First-principles data

Crystal & Space group & Method & Result \\
\hline
MoCo2Al3 & P4/mmm & r2SCAN & volume of the unit cell 75.07 Å³; number of atoms in the cell 6 \\
Ti & Im-3m & BLYP & unit cell volume 35.34 Å³; number of atoms in the cell 2 \\
TiWC2 & Pmm2, no. 25 & MACE-MPA-0 (machine-learned potential) & cell volume (4 atoms) 41.86 Å³ \\
MgTi2O4 & Fd-3m & r2SCAN & unit cell volume 605.9 Å³; number of formula units Z 8 \\
NbCo2NiSi5 & P3m1, no. 156 & PBEsol & unit-cell volume (Z = 1) 120.4 Å³ \\
ThFeP2 & P4/nmm & r2SCAN & unit cell volume (Z = 2) 144.6 Å³; volume per atom 18.08 Å³ \\
monazite-type bismuth(III) phosphate & - & r2SCAN & volume of the unit cell 297.1 Å³; number of formula units Z 4 \\
Ba8SrCa3N4Bi4 & I4/mmm, no. 139 & SevenNet-0 (machine-learned potential) & cell volume (40 atoms) 1298 Å³ \\
NbMo3S8 & P-6m2, no. 187 & LDA & volume of the unit cell (12 atoms) 207.1 Å³ \\
Ag2Al2SeS3 & C2, no. 5 & r2SCAN & conventional cell volume 352.2 Å³; number of atoms in the cell 16 \\
HfSnO4 & Cmmm, no. 65 & PBEsol+U & unit cell volume (Z = 2) 147.6 Å³; volume per atom 12.30 Å³ \\
Mn3Sb2As & Cmcm & r2SCAN & volume of the unit cell (Z = 4) 484.6 Å³; volume per atom 20.19 Å³ \\
Cu2MgO4 & P3m1, no. 156 & r2SCAN & unit-cell volume 425.0 Å³; number of formula units Z 6 \\
rocksalt scandium phosphide & Fm-3m, no. 225 & LDA & cell volume (8 atoms) 141.0 Å³; volume per atom 17.63 Å³ \\
MoHfS4 & Cmmm, no. 65 & r2SCAN & unit cell volume (12 atoms) 247.6 Å³; volume per atom 20.63 Å³ \\
ReMoS2Se2 & P3m1, no. 156 & LDA & conventional cell volume (Z = 1) 106.6 Å³; volume per atom 17.76 Å³ \\
In2SeS2 & I41md & r2SCAN+rVV10 & volume of the conventional unit cell (Z = 4) 603.2 Å³ \\
K2GdNb5O15 & Cmmm, no. 65 & PBE+U & volume of the unit cell 648.6 Å³; number of formula units Z 2; volume per atom 14.10 Å³ \\
CsNaCdO2 & C2/m, no. 12 & MACE-MPA-0 (machine-learned potential) & unit cell volume (20 atoms) 401.8 Å³ \\
NbW2Mo3 & Amm2 & LDA & unit cell volume (Z = 2) 186.5 Å³ \\
β-AgI & P63mc & PET-OMAD-S+D3(BJ) (machine-learned potential) & unit-cell volume 129.0 Å³; number of atoms in the cell 4 \\
CoPtNi & P3m1 & PBEsol & cell volume (Z = 1) 36.82 Å³; volume per atom 12.27 Å³ \\
Ba3Gd2P4S16 & Pbcn, no. 60 & r2SCAN & unit cell volume (Z = 4) 2556 Å³ \\
InZr2Ti & P4/mmm, no. 123 & OFR2 & conventional cell volume 83.66 Å³; number of atoms in the cell 4; volume per atom 20.92 Å³ \\